First-principles data

Calculations on holes in AgP2 (space group P21/c) with HSE06+SOC yield a Seebeck coefficient at 900 K (doping 1e+18 per cm³) of 600 μV/K, a Seebeck coefficient at 900 K (doping 1e+19 per cm³) of 405 μV/K, a Seebeck coefficient at 900 K (doping 1e+20 per cm³) of 230 μV/K and a Seebeck coefficient at 900 K (doping 1e+21 per cm³) of 105 μV/K.
Calculations on PbInBr2Cl (space group Cmcm) with r2SCAN shifted to the HSE06 gap+SOC yield a refractive index at long wavelengths of 2.33, an electronic permittivity of 5.42, a refractive index at 589 nm of 2.54, a birefringence at long wavelengths of 0.175, a birefringence at 589 nm of 0.243 and an onset of direct absorption at 1 per μm of 2.42 eV.
With GGA-PBEsol, we obtain for Ba2UAg2S5 (space group C2/m) a density of 6.085 g/cm³, a mean distance to the nearest neighbour of 2.634 Å, a lattice constant a of 13.70 Å, a lattice constant b of 4.116 Å, a lattice constant c of 9.769 Å and a β of the conventional cell of 118.2 °.
Calculations on Ti2Co3NiSiGe3 (space group P1) (+1% [100] uniaxial strain) with HSE yield a calculated band gap of 0.00 eV.
With r²SCAN, we obtain for the trinickel silicide/silicon(110) interface, with interfacial Se an interface energy of 0.59 J/m².
With r2SCAN+rVV10 with HSE06 band edges, we obtain for lithium oxide (111) [Fm-3m] on top of lanthanum indate (110) [Pnma] a valence offset (film less substrate) of 0.06 eV and a conduction offset (film less substrate) of 2.38 eV.
With r²SCAN, we obtain for MgGaAl6 (space group Amm2) an absorption of a small sphere in water (400 to 700 nm) of 2.9 μm²/μm³ and an absorption of a small sphere in water (700 to 1350 nm) of 1.1 μm²/μm³.
With GW (G0W0@r2SCAN), we obtain for AgZn2AlSe4 (space group I-42m) a calculated band gap of 2.41 eV.
Calculations on La2ZnGa3Al4 (space group P-4m2) with r²SCAN yield a field gradient Vzz (La) of 3.59 ×10²¹ V/m², a field gradient's asymmetry (La) of 0.65, a quadrupole coupling size (La) of 17.9 MHz, a highest NQR line (La) of 3.66 MHz, a field gradient Vzz (Zn) of -5.44 ×10²¹ V/m² and a field gradient's asymmetry (Zn) of 0.00.
Calculations on ScCoRhSn (space group F-43m) with r²SCAN yield a mean Bader basin volume (Sc) of 10.0 Å³, a mean Bader basin volume (Co) of 14.7 Å³, a mean Bader basin volume (Rh) of 20.3 Å³ and a mean Bader basin volume (Sn) of 18.6 Å³.
Calculations on LaSbO3 (space group P21/m) with r²SCAN yield a magnetic moment of 0.00 μB/atom.
Calculations on BaAg2SiTe3Se (space group P1) with HSE06+SOC yield a undoped conductivity over relaxation time (300 K) of 2.1e-05 ×10¹⁸ per Ω m s, a undoped conductivity over relaxation time (600 K) of 0.012 ×10¹⁸ per Ω m s and a undoped conductivity over relaxation time (900 K) of 0.12 ×10¹⁸ per Ω m s.
Calculations on Ba2CaAg3Sn4 (space group P-4m2) with r²SCAN yield a states at the Fermi level per eV per atom of its element (Ba 5d) of 0.47, a states at the Fermi level per eV per atom of its element (Ca 3d) of 0.51, a states at the Fermi level per eV per atom of its element (Ag 4d) of 0.099, a states at the Fermi level per eV per atom of its element (Sn 5s) of 0.038 and a states at the Fermi level per eV per atom of its element (Sn 5p) of 0.97.
Calculations on Mg2ZrPd (space group F-43m) with r²SCAN yield a sunlight absorbed by an opaque piece of 44 %, a daylight through a 10 nm film of 21 % and a mean interband ε2 from 800 to 2500 nm of 34.
Calculations on CsBiSn2Br8 (space group P-1) with r2SCAN+rVV10 yield a quadrupole coupling size (Bi) of 144 MHz, a highest NQR line (Bi) of 23.4 MHz, a field gradient Vzz (Sn) of -13.3 ×10²¹ V/m² and a field gradient's asymmetry (Sn) of 0.37.
Calculations on the (11-2) surface of Gd5Ru2O12 (space group C2/m) with r²SCAN yield a surface ionization energy of 5.09 eV.
Calculations on AgCr2Se4 (space group Fd-3m) (calculated at 300 K) with r²SCAN yield a median free path (heat carriers) of 91 nm, a median speed (heat carriers) of 1.8 km/s and a median lifetime (heat carriers) of 30 ps.
Calculations on VRh8Ga2 (space group C2/m) with r²SCAN yield a resistivity times mean free path along worst axis of 18.9 ×10⁻¹⁶ Ω m².
Calculations on amorphous Ga0.9La0.1O1.5 on 4H-SiC with r2SCAN with hybrid band edges (remark: a learned potential made the glass) yield a hole barrier of 2.597 eV.
With MACE-MPA-0 (machine-learned potential), we obtain for InGa2BP4 (space group R3m) a lowest optical phonon at the zone centre (negative if imaginary) of 52.03 cm⁻¹.
With LDA, we obtain for Zr2Sc2Co3Ga (space group P4mm) (superlattice with 2/2 periodicity) (remark: doubtful: it includes the strain energy of another functional's geometry) a formation energy of -0.42 eV/atom.
With r²SCAN, we obtain for a (10-12)-oriented surface of Ti4AlC3 (space group P63/mmc) a surface energy of 2.35 J/m2.
With r²SCAN, we obtain for the barium monogermanide/germanium(111) interface an interface energy of 0.23 J/m².
Calculations on CH3CoNa3O7P2 (space group P21/m) with r2SCAN+rVV10 shifted to the HSE06 gap yield a refractive index at long wavelengths of 1.55, an electronic permittivity of 2.41, a refractive index at 589 nm of 1.56, a birefringence at long wavelengths of 0.027, a birefringence at 589 nm of 0.030 and a Abbe number of 71.
With r2SCAN with HSE06 band edges, we obtain for Pt at the Ga position in GaAs (remark: further charges may be stable) a unpaired electrons (charge +1) of 0.00, a unpaired electrons (charge 0) of 1 and a unpaired electrons (charge -2) of 1.
Calculations on Ba2HgO3 (space group R-3m) with r²SCAN yield a mean Bader basin volume (Ba) of 25.4 Å³, a mean Bader basin volume (Hg) of 31.7 Å³ and a mean Bader basin volume (O) of 17.9 Å³.
Calculations on Ca3Ni3Ga (space group Cmcm) with r²SCAN yield a resistivity times mean free path along worst axis of 35.7 ×10⁻¹⁶ Ω m².
Calculations on Al2PAs (space group P4/mmm) with GFN1-xTB (tight binding) yield a lowest optical phonon at the zone centre (negative if imaginary) of 75.50 cm⁻¹.
Calculations on Cu6Ga6Te5Se7 (space group P1) with r2SCAN+rVV10 yield a binding energy of a hydrogen-like donor of 6.5 meV, an orbital radius of a hydrogen-like donor of 87.3 Å and a static permittivity that screens a point charge of 12.7.
Calculations on ordered TiSe0.25Te1.75 (space group Pm) (fixed Mo4SeTe7 cell) with rev-vdW-DF2 yield a calculated band gap of 0.00 eV.
Calculations on FeGaRh2O6 (space group Pc) with r2SCAN+U with independent particles and r2SCAN+U's gap, where absorption reaches 1 per μm (remark: by direct transitions alone, 0.17 eV above the indirect gap) yield a photon energy at which absorption reaches 1 per μm of 1.56 eV.
Calculations on Th2Pt4BeSi3 (space group P-4m2) with r²SCAN yield a field gradient Vzz (Th) of 9.68 ×10²¹ V/m², a field gradient's asymmetry (Th) of 0.45, a quadrupole coupling size (Th) of 728 MHz, a highest NQR line (Th) of 211 MHz, a field gradient Vzz (Be) of -0.11 ×10²¹ V/m² and a field gradient's asymmetry (Be) of 0.00.